Computed values

With r²SCAN, of the electrons alone, at long wavelengths, we obtain for Nb3LiNa2O9 (space group No. 158) a refr. index of 2.181 and a birefringence δ of 0.080.

With r²SCAN, of the electrons alone, at long wavelengths, we obtain for Na2S2O8 (space group No. 2) a refr. index of 1.523 and a birefringence δ of 0.139.

With r²SCAN, of the electrons alone, at long wavelengths, we obtain for ZnSrOS (space group No. 186) a refr. index of 2.095 and a birefringence δ of 0.176.

Calculations on ZrSr2O4 (space group No. 61) with r²SCAN, of the electrons alone, at long wavelengths yield a refr. index of 1.960 and a birefringence δ of 0.018.

With r²SCAN, of the electrons alone, at long wavelengths, we obtain for MgLiSCl (space group No. 26) a refr. index of 1.743 and a birefringence δ of 0.061.

Calculations on Pt3K2O4 (space group No. 166) with r²SCAN, of the electrons alone, at long wavelengths yield a refr. index of 2.116 and a birefringence δ of 0.682.

With r²SCAN, of the electrons alone, at long wavelengths, we obtain for KBF4 (space group F-43m) a refr. index of 1.306 and a birefringence δ of 0.000. As measured, KBF4 (Pnma) has a size of the birefringence of 0.001. As measured, KBF4 (avogadrite, Pnma) has a refractive index of 1.3 (at 589 nm).

Calculations on W2Cs2O7 (space group No. 14) with r²SCAN, of the electrons alone, at long wavelengths yield a refr. index of 1.820 and a birefringence δ of 0.116.

Calculations on RbBO2 (space group No. 227) with r²SCAN, of the electrons alone, at long wavelengths yield a refr. index of 1.785 and a birefringence δ of 0.000.

Calculations on WBa3O6 (space group No. 148) with r²SCAN, of the electrons alone, at long wavelengths yield a refr. index of 2.048 and a birefringence δ of 0.002.

With r²SCAN, of the electrons alone, at long wavelengths, we obtain for AgC4N3 (space group No. 63) a refr. index of 1.604 and a birefringence δ of 0.357.

With r²SCAN, of the electrons alone, at long wavelengths, we obtain for KN3 (space group No. 12) a refr. index of 1.466 and a birefringence δ of 0.360. Experimentally, KN3 (I4/mcm) has a size of the birefringence of 0.14 (at 589 nm, approximate value).

With r²SCAN, of the electrons alone, at long wavelengths, we obtain for TlAuZrTe3 (space group Cmc21) a refr. index of 3.782 and a birefringence δ of 0.744.

With r²SCAN, of the electrons alone, at long wavelengths, we obtain for thortveitite-type V2Cd2O7 a refr. index of 2.067 and a birefringence δ of 0.047.

Calculations on rock-salt BaO with PBEsol, of the electrons alone, at long wavelengths yield a refr. index of 2.069 and a birefringence δ of 0.000. As measured, it has a refractive index of 1.9841 (cubic, single crystal, at 589 nm, 298 K).

With r²SCAN, of the electrons alone, at long wavelengths, we obtain for PaTlO4 (space group No. 88) a refr. index of 2.479 and a birefringence δ of 0.061.

With r²SCAN, of the electrons alone, at long wavelengths, we obtain for ScTlO2 (space group No. 166) a refr. index of 2.806 and a birefringence δ of 0.458.

Calculations on GaPO4 (space group No. 74) with r²SCAN, of the electrons alone, at long wavelengths yield a refr. index of 1.667 and a birefringence δ of 0.057. In experiments on GaPO4 (quartz type, P3121), the refractive index is 1.603 (at 589 nm).

With r²SCAN, of the electrons alone, at long wavelengths, we obtain for LiBF4 (space group No. 141) a refr. index of 1.373 and a birefringence δ of 0.010.

Calculations on Hf3NaCs4H2F19 (space group No. 11) with r²SCAN, of the electrons alone, at long wavelengths yield a refr. index of 1.468 and a birefringence δ of 0.021.

With r²SCAN, of the electrons alone, at long wavelengths, we obtain for ZrCs2O3 (space group No. 63) a refr. index of 1.825 and a birefringence δ of 0.065.

With r²SCAN, of the electrons alone, we obtain for BaAg2S2 (space group P-3m1) a refr. index of 2.534 and a birefringence δ of 0.025.

With r²SCAN, of the electrons alone, at long wavelengths, we obtain for MgCN2 (space group No. 194) a refr. index of 1.791 and a birefringence δ of 0.506.

With r²SCAN, of the electrons alone, at long wavelengths, we obtain for TaErO4 (space group No. 13) a refr. index of 2.080 and a birefringence δ of 0.082.